Simulation summary

[WC] TaMn2Co3 (Cmmm): total magnetic moment = 9.69 μB/formula unit
[r²SCAN] Rb3Mn2Br7 (I4/mmm): total magnetic moment = 0.00 μB/formula unit
[LDA] U3Os2NiAl3 (P-62m) (remark: another spin order may be lower): total magnetic moment = 3.53 μB/formula unit
[r²SCAN] Na4WO5 (P-1): total magnetic moment = 0.00 μB/formula unit
[r²SCAN] Y2Sc3Ni2 (C2/m): total magnetic moment = 0.00 μB/formula unit
[r2SCAN+rVV10] CsThSbTe (R3m): total magnetic moment = 0.00 μB/formula unit
[rev-vdW-DF2] Y5Pb3 (P63/mcm): total magnetic moment = 0.00 μB/formula unit
[PBEsol+SOC] TaNbMn (Imma) (remark: another spin order may be lower): total magnetic moment = 0.64 μB/formula unit
[r²SCAN] Co7Si (Fm-3m): total magnetic moment = 11.54 μB/formula unit
[r2SCAN+rVV10] ZrVSe4 (P2/m): total magnetic moment = 1.12 μB/formula unit
[r²SCAN] BiSCl (Pnma): total magnetic moment = 0.00 μB/formula unit
[HSE06] Cs12PbHg11Sb12Se36 (Cm): total magnetic moment = 0.00 μB/formula unit